isotropic Eliashberg theory in r²SCAN run on H6 Na1 Pt1 Sr1 in F-43m, #216 finished: isotropic Eliashberg Tc (r2SCAN) = 0.5 K